Simulation summary

Q: What does DFT-r2SCAN give for Ag2AlAsS4 (space group P1, No. 1) (remark: signs depend on the cell's orientation)?
A: The d21 is -8.2 pC/N, the d22 is 9.1 pC/N, the d23 is -3.3 pC/N, the d24 is 8.9 pC/N, the d25 is 1.3 pC/N and the d26 is 23.4 pC/N.

Task: estimate the r2SCAN and HSE06 result for La6FeSn2S14 (space group P3, No. 143) (remark: signs depend on the cell's orientation).
Answer: d11 0.3 pC/N, d14 -0.7 pC/N, d15 3.0 pC/N, d22 0.8 pC/N, d31 21.2 pC/N and d33 -49.1 pC/N

Task: estimate the DFT-r2SCAN result for stannite-type Ag2ZnSnS4 (remark: signs depend on the cell's orientation).
Answer: d14 11.1 pC/N and d36 6.3 pC/N

Q: What does DFT-r2SCAN give for KLiBeF4 (space group P63, No. 173) (remark: signs depend on the cell's orientation)?
A: The d14 is 1.5 pC/N, the d15 is 3.1 pC/N, the d31 is 1.7 pC/N and the d33 is -3.5 pC/N.

Q: What does DFT-r2SCAN give for monoclinic Ga2S3 (space group Cc, No. 9) (remark: signs depend on the cell's orientation)?
A: The d11 is 3.0 pC/N, the d12 is 0.5 pC/N, the d13 is -1.1 pC/N, the d15 is 3.7 pC/N, the d24 is 4.7 pC/N and the d26 is 1.3 pC/N.

Q: What does DFT-r2SCAN give for K3BiO3 (space group I-43m, No. 217) (remark: signs depend on the cell's orientation)?
A: The d14 is -0.8 pC/N.

Task: estimate the DFT-r2SCAN result for LT-Li6PS5I (remark: signs depend on the cell's orientation).
Answer: d11 8.4 pC/N, d12 -6.7 pC/N, d13 -2.5 pC/N, d15 7.9 pC/N, d24 10.5 pC/N and d26 -16.0 pC/N

Task: estimate the r2SCAN+rVV10 and r2SCAN result for WTeSe (space group P-6m2) (remark: signs depend on the cell's orientation).
Answer: d22 0.3 pC/N

Q: What does DFT-r2SCAN give for Sr3GeO5 (space group P-43m) (remark: signs depend on the cell's orientation)?
A: The d14 is 15.2 pC/N.

Q: What does r2SCAN+U and HSE06 give for CoMn2SiO4 (space group Cm) (remark: signs depend on the cell's orientation)?
A: The d11 is 1.6 pC/N, the d12 is -3.9 pC/N, the d13 is 3.9 pC/N, the d15 is 7.7 pC/N, the d24 is 4.9 pC/N and the d26 is 1.6 pC/N.

Task: estimate the DFT-r2SCAN result for SrBiO3 (space group R3, No. 146) (remark: signs depend on the cell's orientation).
Answer: d11 -4.8 pC/N, d14 7.3 pC/N, d15 -0.5 pC/N, d22 16.7 pC/N, d31 0.8 pC/N and d33 3.6 pC/N

Q: What does PBEsol+U give for MnFeTi2O6 (space group P1, No. 1) (remark: signs depend on the cell's orientation)?
A: The d31 is 0.2 pC/N, the d32 is -0.3 pC/N, the d33 is 0.2 pC/N, the d34 is -0.1 pC/N, the d35 is -2.2 pC/N and the d36 is -0.6 pC/N.

Q: What does r2SCAN+rVV10 and r2SCAN give for SrAg2SnSeS3 (space group P1) (remark: signs depend on the cell's orientation)?
A: The d21 is -1.8 pC/N, the d22 is -0.7 pC/N, the d23 is 1.1 pC/N, the d24 is 2.4 pC/N, the d25 is 3.1 pC/N and the d26 is 5.2 pC/N.

Task: estimate the r2SCAN+rVV10 and r2SCAN result for BeCdSn2As4 (space group I-4, No. 82) (remark: signs depend on the cell's orientation).
Answer: d14 0.1 pC/N, d15 0.4 pC/N, d31 0.8 pC/N and d36 1.2 pC/N

Q: What does DFT-r2SCAN give for Zr2TiSnO8 (space group P2, No. 3) (remark: signs depend on the cell's orientation)?
A: The d34 is -3.2 pC/N and the d36 is 5.9 pC/N.